tetragonal Rb2MnPdF6 [P4/mmm] (transition: Néel) was studied in PBE force theorem, where its Curie-Weiss temperature by the force theorem equals -259 K, its magnon bandwidth by the force theorem equals 412 meV and its magnon speed by the force theorem equals 33.1 km/s.

Within PBE force theorem, MnBr3 [R3] (transition: Curie) is found to have a Curie-Weiss temperature by the force theorem of -25 K.

Heusler Ni2MnSn [Fm-3m] (transition: Curie) was studied in PBE force theorem, where its Curie-Weiss temperature by the force theorem equals 420 K, its magnon bandwidth by the force theorem equals 82 meV and its spin-wave stiffness by the force theorem equals 147 meV Å². As measured, it has a Curie-Weiss temperature of 363 K (L2_1 Heusler) and a spin-wave stiffness of 140 meV Å² (Heusler, single crystal, 50 K, average over three directions, inelastic neutron scattering).

Within PBE force theorem, monoclinic Co2Mn3F10 [C2/m] (transition: Curie) is found to have a Curie-Weiss temperature by the force theorem of -276 K.